When TiSi2O6 in P43212 is calculated with HSE, the magnetic moment is 0.00 μB/formula unit.
When monoclinic In2Al in #14 is calculated with r²SCAN, the magnetic moment is 0.00 μB/formula unit.